We ran r2SCAN+SOC on n-type conduction in LaLuO3 (R-3c) (remark: The electrons are so heavy that they may hop rather than move in bands, which the calculation assumes) and found that its absolute Seebeck coefficient S(T = 900 K) at doping level N = 1e+18 cm⁻³ is -899 μV/K, its absolute Seebeck coefficient S(T = 900 K) at doping level N = 1e+19 cm⁻³ is -700 μV/K, its absolute Seebeck coefficient S(T = 900 K) at doping level N = 1e+20 cm⁻³ is -502 μV/K and its absolute Seebeck coefficient S(T = 900 K) at doping level N = 1e+21 cm⁻³ is -303 μV/K.

When p-type carriers in BaUSi2O8 (Cmcm) is calculated with HSE06+SOC (remark: The holes are so heavy that they may hop rather than move in bands, which the calculation assumes), the absolute Seebeck coefficient S(T = 900 K) at doping level N = 1e+18 cm⁻³ is 815 μV/K, the absolute Seebeck coefficient S(T = 900 K) at doping level N = 1e+19 cm⁻³ is 616 μV/K, the absolute Seebeck coefficient S(T = 900 K) at doping level N = 1e+20 cm⁻³ is 418 μV/K and the absolute Seebeck coefficient S(T = 900 K) at doping level N = 1e+21 cm⁻³ is 218 μV/K.